Calculated properties

compound; space group; case; method; remark; result
Pd5Al6; P-3m1, #164; -; r2SCAN, quasi-harmonic to first order; -; "average linear CTE at room temperature (r2SCAN) 12.1 ppm/K; mean linear CTE (300–1000 K, r2SCAN) 12.8 ppm/K; mode-averaged Grüneisen parameter at room temperature calculated with the r²SCAN functional 2.12; r2SCAN thermal pressure coefficient at room temperature 5.41 MPa/K"
Nb3SI3Br3Cl; P3m1, #156; -; r2SCAN+rVV10 shifted to the HSE06 gap; -; "calculated optical absorption onset relative to Eg 0.00 eV; photon energy at which the direct absorption coefficient reaches 10 μm⁻¹ 1.67 eV; direct-transition absorption coefficient α(589 nm) 18 per μm; maximum theoretical PV efficiency for a 0.5-micrometer-thick absorber (direct absorption only) 31.8 %"
La3Mo2N6; I4/mmm, #139; -; DFT-r2SCAN; -; "interband contribution to ε2 at 0.5 eV 48; interband contribution to ε2 at 0.75 eV 23; interband contribution to ε2 at 1 eV 8.5; interband contribution to ε2 at 1.25 eV 4.2; interband contribution to ε2 at 1.5 eV 4.2; interband contribution to ε2 at 2 eV 3.0"
C20H26CuN4O8; P-1, #2; -; DFT-HSE06; -; calculated band gap 3.24 eV
FrLaF4; Pnma; at 300 K; DFT-r2SCAN; -; "phonon thermal conductivity 1.6 W/mK; isotope-pure lattice thermal conductivity (LTC) 1.6 W/mK; lattice thermal conductivity including grain-boundary scattering (100 nm grains) 1.3 W/mK; lattice thermal diffusivity 0.79 mm²/s; CV per unit volume 2.03 MJ/(m³ K); heat-capacity-weighted mean anharmonic linewidth relative to frequency (%) 4.6"
tetragonal YNbO4; I41/a, #88; -; HSE06+BSE; -; "binding energy of the lowest Q = 0 exciton 0.951 eV; lowest optically allowed excitonic transition energy 4.892 eV; E_onset (α = 10 μm⁻¹) 5.127 eV; reflectance at 589 nm 14.11 %; 589 nm refractive index 2.203"
CaAgAs; P4/nmm, #129; -; DFT-r2SCAN; -; "main component Vzz of the EFG tensor at Ca 1.09 ×10²¹ V/m²; Ca-site field-gradient asymmetry parameter 0.00; Ca quadrupolar coupling constant CQ (absolute value) 1.08 MHz; highest nuclear quadrupole resonance frequency of calcium 0.231 MHz; main component Vzz of the EFG tensor at Ag -1.43 ×10²¹ V/m²; Ag-site field-gradient asymmetry parameter 0.00"
Li2PO2N; Cmc21; -; DFT-r2SCAN; -; largest electro-optic n³r normalised to the permittivity along the field 0.35 pm/V
Mg30NiVO32; P4/mmm, #123; -; r2SCAN+U; -; calculated band gap 1.78 eV
Ir2(SO4)3; R-3, #148; -; DFT-HSE06; -; "calculated minimum vertical gap between the valence and conduction bands 3.98 eV; calculated E_gap with SO coupling 3.84 eV; calculated minimum direct band gap with spin-orbit coupling 3.92 eV"
Na2AuAs; Cmcm; -; r2SCAN+SOC; The undoped crystal's own electrons and holes change the coefficient by 10 μV/K or more up to 10¹⁹ per cm³ at 600 K and up to 10¹⁹ at 900 K, and the second set's often at heavier doping and lower temperature too. Those values, of which some even have their sign reversed, hang on the gap, and on giving electrons and holes the same relaxation time. r2SCAN usually makes a gap too narrow. HSE06 gives these bands a gap of 0.69 eV; "S_undoped(300 K) with DOS scattering -675 μV K⁻¹; S_undoped(600 K) with DOS scattering -363 μV K⁻¹; S_undoped(900 K) with DOS scattering -260 μV K⁻¹"
ZrRh4Sn6; I-42m, #121; -; DFT-r2SCAN; -; "lightness in the CIE L*a*b* color space 76; a* -2; b* -1; colour coordinate C* (CIELAB) 2"